Q: What does LDA give for WN2 (R-3m)?
A: The unit cell volume (hexagonal axes) is 85.73 Å³ and the number of formula units Z is 3.

Q: What does PBEsol give for La3Al5SnO14 (P321)?
A: The unit cell volume is 289.8 Å³ and the number of atoms in the cell is 23.

Task: estimate the PBE+U result for NaAgCoO2 (C2/m).
Answer: unit cell volume 283.2 Å³ and number of atoms in the cell 20

Q: What does TPSS give for FrNaHgS2 (I-4m2)?
A: The volume of the unit cell (Z = 2) is 294.9 Å³.

Q: What does MS0 give for Mg3Y6Al2In (Immm)?
A: The unit cell volume (Z = 2) is 608.0 Å³.

Q: What does PBE+D3(BJ) give for Al4S3Se3 (P2/m)?
A: The unit cell volume is 197.8 Å³, the number of atoms in the cell is 10 and the volume per atom is 19.78 Å³.

Q: What does r2SCAN give for Ba2ZnSn (P21/m)?
A: The unit cell volume (8 atoms) is 306.2 Å³.

Task: estimate the PBEsol result for ScV5 (Cmmm).
Answer: cell volume 171.6 Å³ and number of formula units Z 2

Task: estimate the HSE06 result for Ta2Nb2Mo3Pt (Pmmm).
Answer: unit cell volume (8 atoms) 132.0 Å³ and volume per atom 16.50 Å³

Q: What does r2SCAN give for ScHf (P-6m2)?
A: The cell volume V is 46.38 Å³ and the number of formula units Z is 1.

Q: What does r2SCAN give for Sr2Pt4Zn3Ge (P-4m2)?
A: The conventional cell volume is 195.1 Å³ and the number of formula units Z is 1.

Q: What does PET-OMat-S (machine-learned potential) give for NaSmTe2 (R-3m)?
A: The unit cell volume (hexagonal axes) is 399.3 Å³ and the number of formula units Z is 3.